According to r2SCAN+rVV10 shifted to the HSE06 gap, PdNaH₂F₈ (P1̄, triclinic) has a direct absorption onset at α = 10 μm⁻¹ of 1.73 eV and a photovoltaic efficiency limit of a 0.5 μm film from direct optical transitions of 21.4 %.
According to r2SCAN shifted to the HSE06 gap, CaPuF6 (Fm-3m) has a direct absorption onset at α = 10 μm⁻¹ of 7.52 eV, a direct absorption coefficient at 589 nm of 0.00 per μm and a photovoltaic efficiency limit of a 0.5 μm film from direct optical transitions of 0.0 %.